PBEsol run on VCo2Pb [Fm-3m] finished: cell volume V = 219.8 Å³, number of atoms in the cell = 16, volume per atom = 13.74 Å³
r2SCAN+D3(BJ) run on Au2CuSn3 [P6_322, no. 182] finished: unit cell volume = 254.6 Å³, number of formula units Z = 2
PBEsol run on V2CuPd5 [I4/mmm, no. 139] finished: conventional cell volume (Z = 2) = 220.0 Å³, volume per atom = 13.75 Å³
r2SCAN+rVV10 run on Al2Se3 [P2/m] finished: volume of the conventional unit cell (Z = 4) = 570.4 Å³
PET-OMat-S (machine-learned potential) run on LuTaSe4 [P2/c] finished: cell volume V = 297.9 Å³, number of atoms in the cell = 12, volume per atom = 24.82 Å³
LDA run on As2PTe3 [P-3m1, no. 164] finished: cell volume (12 atoms) = 298.2 Å³
optPBE-vdW run on KRb3Sr4As4 [I4mm, no. 107] finished: unit cell volume = 948.3 Å³, number of atoms in the cell = 24
HISS run on Hf2AgIn [P4/mmm, no. 123] finished: unit-cell volume = 81.96 Å³, number of atoms in the cell = 4
r2SCAN+rVV10 run on AgInTeS [I2_12_12_1, no. 24] finished: conventional cell volume = 454.2 Å³, number of atoms in the cell = 16
r2SCAN run on TiTa3N6 [Cm, no. 8] finished: volume of the unit cell = 731.4 Å³, number of formula units Z = 6
LDA run on nickel diphosphide (NiP2) [Pnnm, no. 58] finished: cell volume = 79.10 Å³, number of atoms in the cell = 6, volume per atom = 13.18 Å³
r2SCAN run on Y2AuCu [Pmc2_1, no. 26] finished: volume of the unit cell = 182.4 Å³, number of formula units Z = 2
HSE06 run on CsRbV2H6 [P-6m2, no. 187] finished: unit cell volume = 172.3 Å³, number of atoms in the cell = 10
PBEsol run on Li2Ga2Se3Te [C2, no. 5] finished: conventional cell volume (16 atoms) = 391.1 Å³, volume per atom = 24.44 Å³
r2SCAN run on Ta2BeSi [P2_1/m, no. 11] finished: cell volume = 111.3 Å³, number of atoms in the cell = 8, volume per atom = 13.91 Å³
MACE-MPA-0 (machine-learned potential) run on MgSc2N [R-3m, no. 166] finished: unit cell volume (hexagonal axes, Z = 3) = 213.4 Å³
r2SCAN+D3(BJ) run on AsSBr [P21/m] finished: unit cell volume = 153.1 Å³, number of formula units Z = 2
r2SCAN run on Ti3SiC [Pm-3m] finished: unit cell volume (Z = 1) = 69.60 Å³
r2SCAN run on CeRu2B2 [Fddd, no. 70] finished: volume of the unit cell = 587.2 Å³, number of atoms in the cell = 40
MACE-MPA-0 (machine-learned potential) run on TaNbCN [Pmm2, no. 25] finished: unit cell volume (Z = 1) = 45.41 Å³
r2SCAN+D3 run on Cu2Sb-type dimanganese antimonide (remark: D3 may have made this false) finished: unit cell volume (Z = 2) = 114.2 Å³, volume per atom = 19.04 Å³
r2SCANh run on spinel zinc manganite finished: cell volume V = 299.6 Å³, number of atoms in the cell = 28
r2SCAN+rVV10 run on ScAlBr4Cl2 [C2] finished: unit cell volume = 438.7 Å³, number of formula units Z = 2
PBEsol run on Y3CoTe [P2_1/m, no. 11] finished: volume of the conventional unit cell = 248.3 Å³, number of atoms in the cell = 10
PET-MAD-S 1.6 (machine-learned potential) run on yttrium fluoride (YF3) [P6_3/mmc, no. 194] finished: cell volume = 92.66 Å³, number of atoms in the cell = 8
r2SCAN+U run on NaFe(SO4)2 [C2/m] finished: unit cell volume = 295.4 Å³, number of atoms in the cell = 24
PBEsol run on AgCu [P6_3/mmc, no. 194] finished: cell volume V (Z = 2) = 64.19 Å³
PBEsol+D3(BJ) run on bismuth selenochloride (BiSeCl) [P6_3mc, no. 186] finished: conventional cell volume = 163.3 Å³, number of formula units Z = 2
r2SCAN run on silicon carbide (SiC) [P-4m2, no. 115] finished: volume of the conventional unit cell = 84.50 Å³, number of atoms in the cell = 8
PBE run on AuGa4 [Ccce, no. 68] finished: unit cell volume (Z = 4) = 386.4 Å³, volume per atom = 19.32 Å³
r2SCAN-L run on MgZnHg2SeTe3 [Pmm2, no. 25] finished: volume of the unit cell = 255.4 Å³, number of atoms in the cell = 8
r2SCAN run on PbHg2ZnTe4 [R3m] finished: unit cell volume (hexagonal axes, 24 atoms) = 871.7 Å³